Simulation summary

HfIrCu2 (No. 123) (same cell size and shape as HfIrRh2) was studied in r²SCAN, where its resistivity from phonons at 300 K (in the basal plane) equals 22.14 μΩ cm, its resistivity from phonons at 300 K (along c) equals 56.07 μΩ cm, its electron-phonon coupling constant λ equals 0.485 and its electrons' mean free path at 300 K equals 4.447 nm.
Measurements on unstrained ZrSi2 (Cmcm) find a resistivity of 35 μΩ cm. ZrSi2 (No. 181) (same cell size and shape as TaSi2) was studied in r²SCAN, where its resistivity from phonons at 300 K (in the basal plane) equals 20.18 μΩ cm, its resistivity from phonons at 300 K (along c) equals 33.72 μΩ cm, its electron-phonon coupling constant λ equals 0.567 and its electrons' mean free path at 300 K equals 5.948 nm.
Within r²SCAN, PtAlSi (P4/nmm) (on the lattice of PtGaSi) is found to have a resistivity from phonons at 300 K (in the basal plane) of 12.08 μΩ cm, a resistivity from phonons at 300 K (along c) of 19.34 μΩ cm, an electron-phonon coupling constant λ of 0.566 and an electrons' mean free path at 300 K of 9.457 nm.
Within PBEsol, Ca3Cd2 (P-3m1) (on the lattice of Ca3Ag2) is found to have a resistivity from phonons at 300 K (in the basal plane) of 38.48 μΩ cm, a resistivity from phonons at 300 K (along c) of 23.64 μΩ cm, an electron-phonon coupling constant λ of 0.165 and an electrons' mean free path at 300 K of 10.96 nm.
Within r²SCAN, Ti2CuAs4 (No. 115) is found to have a resistivity from phonons at 300 K (in the basal plane) of 25.67 μΩ cm, a resistivity from phonons at 300 K (along c) of 103.5 μΩ cm, an electron-phonon coupling constant λ of 0.395 and an electrons' mean free path at 300 K of 7.123 nm.
Sr2Y (No. 139) (same cell size and shape as Sr2Ca) was studied in PBEsol (remark: doubtful), where its resistivity from phonons at 300 K (in the basal plane) equals 112.6 μΩ cm, its resistivity from phonons at 300 K (along c) equals 198.6 μΩ cm, its electron-phonon coupling constant λ equals 0.431 and its electrons' mean free path at 300 K equals 2.345 nm.
Within r²SCAN, BaIr2P2 (No. 139) is found to have a resistivity from phonons at 300 K (in the basal plane) of 37.28 μΩ cm, a resistivity from phonons at 300 K (along c) of 41.21 μΩ cm, an electron-phonon coupling constant λ of 0.602 and an electrons' mean free path at 300 K of 4.216 nm.
YMo2Al4 (No. 139) was studied in r²SCAN, where its resistivity from phonons at 300 K (in the basal plane) equals 20.76 μΩ cm, its resistivity from phonons at 300 K (along c) equals 30.97 μΩ cm, its electron-phonon coupling constant λ equals 0.266 and its electrons' mean free path at 300 K equals 8.180 nm.
Hf4AgN2S (P-6m2) was studied in r²SCAN, where its resistivity from phonons at 300 K (in the basal plane) equals 35.84 μΩ cm, its resistivity from phonons at 300 K (along c) equals 86.22 μΩ cm, its electron-phonon coupling constant λ equals 0.536 and its electrons' mean free path at 300 K equals 4.329 nm.
Within r²SCAN, BaRhAl6 (No. 123) is found to have a resistivity from phonons at 300 K (in the basal plane) of 13.60 μΩ cm, a resistivity from phonons at 300 K (along c) of 35.70 μΩ cm, an electron-phonon coupling constant λ of 0.366 and an electrons' mean free path at 300 K of 9.307 nm.
Within r²SCAN, TiZrGe (No. 129) is found to have a resistivity from phonons at 300 K (in the basal plane) of 44.26 μΩ cm, a resistivity from phonons at 300 K (along c) of 72.88 μΩ cm, an electron-phonon coupling constant λ of 0.589 and an electrons' mean free path at 300 K of 3.127 nm.
TaNbGe (No. 107) was studied in r²SCAN, where its resistivity from phonons at 300 K (in the basal plane) equals 29.66 μΩ cm, its resistivity from phonons at 300 K (along c) equals 17.45 μΩ cm, its electron-phonon coupling constant λ equals 0.431 and its electrons' mean free path at 300 K equals 5.987 nm.